Simulation summary

r²SCAN+DMFT at 600 K with a fixed double counting run on CrNiSi4Y2 (#59), double counting: fixed, bands: r2scan, kelvin: 600 finished: DMFT magnetic-ion character of the band-edge states (lesser of the two edge values, 0 if there is no gap or a broad band defines it) = 0.00 %
PBEsol+DMFT at 600 K with a fixed double counting run on Heusler Co2SiTi, double counting: fixed, bands: pbesol, kelvin: 600 finished: DMFT magnetic-ion character of the band-edge states (lesser of the two edge values, 0 if there is no gap or a broad band defines it) = 0.00 %
r²SCAN+DMFT at 600 K run on Ni4O14PbTl3 (#51) finished: DMFT magnetic-ion character of the band-edge states (lesser of the two edge values, 0 if there is no gap or a broad band defines it) = 0.00 %
PBEsol+DMFT at 600 K with a fixed double counting run on Heusler Co2GaV, double counting: fixed, kelvin: 600 finished: DMFT magnetic-ion character of the band-edge states (lesser of the two edge values, 0 if there is no gap or a broad band defines it) = 0.00 %
PBEsol+DMFT at 600 K with a fixed double counting run on Mn4Sn (I4/m), double counting: fixed, bands: pbesol, kelvin: 600 finished: DMFT magnetic-ion character of the band-edge states (lesser of the two edge values, 0 if there is no gap or a broad band defines it) = 0.00 %, average long-lived magnetic moment of the Mn atoms from DMFT = 3.46 μB
r²SCAN+DMFT at 600 K with a fixed double counting run on O8Ru3Sr2 (#12), double counting: fixed, bands: r2scan, kelvin: 600 finished: DMFT magnetic-ion character of the band-edge states (lesser of the two edge values, 0 if there is no gap or a broad band defines it) = 0.00 %
PBEsol+DMFT at 600 K with a fixed double counting run on FeRu2 (#63), double counting: fixed, bands: pbesol, kelvin: 600 finished: DMFT magnetic-ion character of the band-edge states (lesser of the two edge values, 0 if there is no gap or a broad band defines it) = 0.00 %
PBEsol+DMFT at 600 K with a fixed double counting run on Mo3Mn2Ru4Zn2Al (I4/mmm), double counting: fixed, bands: pbesol, kelvin: 600 finished: DMFT magnetic-ion character of the band-edge states (lesser of the two edge values, 0 if there is no gap or a broad band defines it) = 0.00 %